Computed values

IrTiSe4 in C2/m, monoclinic; r²SCAN+rVV10; layer-to-layer distance in the crystal: 6.12 Å; shortest interlayer contact: 3.60 Å
AsO2 in Pnma, orthorhombic; r²SCAN+rVV10; layer-to-layer distance in the crystal: 4.23 Å; shortest interlayer contact: 2.87 Å
MnS2 in P63mc, hexagonal; r²SCAN+rVV10; layer-to-layer distance in the crystal: 5.70 Å; shortest interlayer contact: 3.58 Å